Simulation summary

crystal  symmetry  case  theory  remark  defect formation energy E^f for a mid-gap Fermi level [eV]
BeCdGe2P4  I-4  Ge on Be's site, in the growth that favours it most  r2SCAN with HSE06 band edges  further charges may be stable  0.83
Sr3B2S6  No. 15  strontium-site lanthanum (LaSr), Wyckoff site 8f, x = 0.16, y = 0.49, z = 0.59, optimal growth conditions for forming this defect  r2SCAN with HSE06 band edges  further charges may be stable  0.50
SiP2O7  P63/m  Al on Si's site, in the growth that favours it most  r2SCAN with HSE06 band edges  further charges may be stable  -0.47
Ta2RuPtSn2  No. 122  tin-site nitrogen (NSn), Δμ at the growth limit of lowest defect ΔH_f  r2SCAN with HSE06 band edges  -  5.77